With r²SCAN, we obtain for PrMg12 (I4/mmm) a mean Bader basin volume (Pr) of 29.2 Å³ and a mean Bader basin volume (Mg) of 16.7 Å³.
With HSE06, we obtain for Ga2Mo3O12 (Pbcn) a calculated least direct gap of 5.51 eV, a calculated band gap with spin-orbit coupling of 5.42 eV, a density of 3.73 g/cm³ and an energy above competing phases of -37 meV/atom.
Calculations on the 99Ru Mössbauer resonance in Ba4LaRu3O12 (Cm) with r²SCAN yield a mean isomer shift against Ru metal of -0.11 mm/s.
With HSE06, we obtain for the Ta 4f7/2 core level of LaTaO4 (Pbca) a binding energy from the valence band top of 22.67 eV.
With HSE06, we obtain for a (101)-oriented surface of W4Pt5Cu (P4/mmm) (10.8 Å thick film) a density of states within about 0.2 eV of the Fermi level of 0.493 states/eV per atom.
With r²SCAN+U, we obtain for Zn2GaV3O8 (R-3) (at 300 kelvin) a cubic forces at classical thermal displacements percent of harmonic of 16, a four phonon percent of heat carrying phonons scattering of 3 and a tunnelling percent of conductivity of 1.
With r²SCAN+rVV10 with HSE06 band edges, we obtain for BaAl2O4(10-10)/SiO2(101) [I-42d] a valence offset (film less substrate) of 1.92 eV and a conduction offset (film less substrate) of -0.272 eV.
Calculations on Co2Ni3Rh (C2/m) with r²SCAN yield a field gradient Vzz (Rh) of -1.13 ×10²¹ V/m² and a field gradient's asymmetry (Rh) of 0.75.
Calculations on VW (Cmmm) with r²SCAN yield an electron-phonon coupling constant λ of 0.472 and an electrons' mean free path at 300 K of 7.911 nm.
With PBEsol, we obtain for Ca6SeTe2S3 (C2) a longitudinal speed of sound in a polycrystal of 5.128 km/s, a transverse speed of sound in a polycrystal of 3.031 km/s and an elastic Debye temperature of 338.6 K.
Calculations on a (113)-oriented surface of HfCuGe2 (P4/nmm) with r²SCAN yield a surface energy of 1.6 J/m².
With r²SCAN, we obtain for Sc2WO6 (P321) a net moment of 0.0 μB per atom.
Calculations on LiHg3 (P63/mmc) with r²SCAN yield a mean Bader charge (Li) of 0.89 e and a mean Bader charge (Hg) of -0.30 e.
With r²SCAN, we obtain for KLaTiS4 (P21/m) a r2SCAN gap without the coupling of 2.43 eV.
With PET-MAD-S 1.6 (machine-learned potential), we obtain for SrAu2SnSe4 (I222) an energy of formation of -0.8 eV per atom.
With r²SCAN, we obtain for SnVO2 (R-3m) a shear modulus of 55 GPa and a Young's modulus of 144 GPa.
With r²SCAN+rVV10, we obtain for C11H6Cl2FN (P-1) an energy above hull of 305 meV/atom, a cohesive energy of 5.22 eV/atom and a density of 1.70 g/cm³.
With r²SCAN, we obtain for SrPH (R3m) an energy above hull of 0.0 meV/atom, a cohesive energy of 3.41 eV/atom and a density of 3.16 g/cm³.
Calculations on Sr2FeN2 (C2/m) with r²SCAN yield a net moment of 0.0 μB per atom.
With r²SCAN+U, we obtain for SrMg30NiO32 (P4/mmm) a hole mass (in the ab plane) of 8.2 m_e.
With r²SCAN, we obtain for Y5MgAg6 (Immm) an elastic constant (C11) of 104 GPa, an elastic constant (C12) of 54.1 GPa, an elastic constant (C13) of 45.2 GPa, an elastic constant (C22) of 91.4 GPa, an elastic constant (C23) of 56.2 GPa and an elastic constant (C33) of 103 GPa.
Calculations on CsCo2S2 (I4/mmm) with r²SCAN yield a plasma frequency of 1.92 eV, a rms Fermi velocity of 2.58 ×10⁵ m/s, a resistivity times mean free path of 38.0 ×10⁻¹⁶ Ω m², a lowest plasma frequency of 0.26 eV, a highest plasma frequency of 2.35 eV and a resistivity times mean free path along best axis of 25.7 ×10⁻¹⁶ Ω m².
With r²SCAN+U, we obtain for Na2U2O5F2 (I4/mmm) an electron density of states mass of 21 m_e, an effective density of conduction states at 300 K of 2.4e+21 per cm³, a distance to the next conduction band of its spin of 0.00 eV, a hole density of states mass of 35 m_e, an effective density of valence states at 300 K of 5.3e+21 per cm³ and a distance to the next valence band of its spin of 0.00 eV.
Calculations on Na3ThBr7 (Cm) with r²SCAN+rVV10 yield a volume of 33 Å³ per atom.